First-principles data

At the r²SCAN with HSE06 band edges level, interstitial Ti in HfTiO4 (P-1) (in the growth that favours it most) (remark: further charges may be stable) shows a defect formation energy ΔH<sub>D</sub>,q (q = +4, E<sub>F</sub> = E<sub>V</sub>) of -11.39 eV, a defect formation energy ΔH<sub>D</sub>,q (q = +3, E<sub>F</sub> = E<sub>V</sub>) of -8.39 eV, a defect formation energy ΔH<sub>D</sub>,q (q = +2, E<sub>F</sub> = E<sub>V</sub>) of -5.14 eV and a defect formation energy ΔH<sub>D</sub>,q (q = 0, E<sub>F</sub> = E<sub>V</sub>) of 3.04 eV.
According to r²SCAN+rVV10 with HSE06 band edges, Ru(11-20)/monolayer PtSe<sub>2</sub> (remark: the sheet didn't stay whole; this method failed a lab check: a barrier's change between two contacts, against spectra) has a Schottky barrier to the conduction band of 1.673 eV and a Schottky barrier to the valence band of 0.068 eV.
According to r2SCAN meta-GGA, Y<sub>2</sub>ScCu (P4mm) has an average volume per atom of 25.1 Å3/atom.
At the HSE06 hybrid DFT level, SrMnFe<sub>3</sub>O<sub>7</sub> (C2) shows a largest atomic magnetic moment of 4.01 μ_B, a magnetization of 0.00 T and an E(lowest non-FM order) − E(FM) of -233 meV per magnetic atom.
At the r²SCAN+rVV10 level, Y<sub>2</sub>Te<sub>5</sub>O<sub>13</sub> (P-1) shows a vibrational free energy at 50 K of 61 meV atom⁻¹, a vibrational free energy at 100 K of 59 meV atom⁻¹, a vibrational free energy at 200 K of 47 meV atom⁻¹, a vibrational free energy at 298 K of 28 meV atom⁻¹, a vibrational free energy at 600 K of -70 meV atom⁻¹ and a vibrational free energy at 1000 K of -255 meV atom⁻¹.
At the HSE06 hybrid DFT level, interstitial Ag diffusion in indium(III) phosphide (singly positive) shows a three-dimensional diffusion barrier of 0.48 eV.
At the r2SCAN meta-GGA level, the Ta<sub>4</sub>NiAl (100) surface (P4/mcc) (ISPIN = 1) shows a workfunction of 4.26 eV.
According to r2SCAN meta-GGA, Ba<sub>2</sub>AuSn<sub>3</sub> (Fmmm) has a mean atoms-in-molecules (AIM) basin volume for Ba of 30.1 Å³, a mean atoms-in-molecules (AIM) basin volume for Au of 34.0 Å³ and a mean atoms-in-molecules (AIM) basin volume for Sn of 36.2 Å³.
At the r2SCAN meta-GGA level, Ag<sub>2</sub>GaBSe<sub>4</sub> (I-4) (remark: signs depend on the cell's orientation) shows an electrooptic constant r<sub>41</sub> of -3.26 pm/V, an electrooptic constant r<sub>63</sub> of -2.48 pm/V, an electrooptic constant r<sub>51</sub> of 2.33 pm/V and an electrooptic constant r<sub>13</sub> of 2.03 pm/V.
According to r2SCAN meta-GGA, YIr<sub>3</sub>P (I4mm) has a (ρλ)_max (worst transport axis) of 25.8 ×10⁻¹⁶ Ω m².
According to r²SCAN+rVV10, Ba<sub>2</sub>IrAuN (P4/mmm) has a V<sub>zz</sub> at the Ba nucleus of -21.4 ×10²¹ V/m², a η of the EFG at Ba of 0.12, a size of the Ba NMR quadrupolar coupling C<sub>Q</sub> of 122 MHz, a highest-frequency Ba NQR line of 61.3 MHz, a V<sub>zz</sub> at the N nucleus of -4.20 ×10²¹ V/m² and a η of the EFG at N of 0.00.
At the GFN1-xTB (tight binding) level, SiGe9 (I-4m2) (+1.6% uniaxial strain along [110]) shows a lowest optical phonon frequency at Γ (imaginary shown as negative) of 50.17 1/cm.
According to r2SCAN meta-GGA, the Pb<sub>2</sub>Ru<sub>2</sub>O<sub>7</sub> pyrochlore (110) surface has a surface energy per unit area of 0.83 J/m2.
According to r2SCAN meta-GGA, the niobium tin carbide MAX phase (0001) surface (top layer Sn, then Nb and, on the other side, top layer Nb, then C) has an average surface formation energy of 1.79 J/m2 and an average of the principal surface stresses (mean of both faces, tension positive) of 3.4 N/m.
At the r2SCAN meta-GGA level, Ta5Al2Sn (Fmmm) shows an average volume per atom of 17.6 Å3/atom.
According to HSE06 hybrid DFT, HgMnSSe (Cm) (remark: not the ground state) has a calculated energy gap of 0.90 eV.